PET-OMAD-S (machine-learned potential) gives LuZrInAl in P4mm a cell volume V (4 atoms) of 84.68 Å³.
EAM (force field) gives TaMoCo4 in F-43m a cell volume V (24 atoms) of 311.3 Å³ and a volume per atom of 12.97 Å³.
HSE06 gives AgGa3As2Se2 in P-4m2 a unit-cell volume (Z = 1) of 192.0 Å³.
r2SCAN+SOC predicts that Pd3Ag2Sn in P2/m has a unit-cell volume (Z = 1) of 99.08 Å³.
HSEsol gives Cu2TlAlSe2S2 in P1 a conventional cell volume of 170.3 Å³ and a number of formula units Z of 1.
r2SCAN+rVV10 predicts that NbHTe2 in R3m has a conventional cell volume (hexagonal axes) of 247.2 Å³, a number of formula units Z of 3 and a volume per atom of 20.60 Å³.
PBEsol gives PtNiGeSi in P21/m a unit cell volume (8 atoms) of 112.7 Å³.
SG4 gives Pt4CuAl3 in P2/m a volume of the unit cell (8 atoms) of 111.6 Å³.
PBEsol gives BaAl2HfO6 in P4/mmm a unit cell volume of 103.2 Å³ and a number of formula units Z of 1.
r2SCAN-L predicts that Sc3IrZn2 in P4/mmm has a unit cell volume (Z = 1) of 107.1 Å³.
MACE-MPA-0 (machine-learned potential) predicts that C2Si3 in C2/m has a cell volume V of 236.8 Å³, a number of formula units Z of 4 and a volume per atom of 11.84 Å³.
MACE-MPA-0 (machine-learned potential) predicts that MoCu2 in P4/mmm has a cell volume (Z = 1) of 54.75 Å³.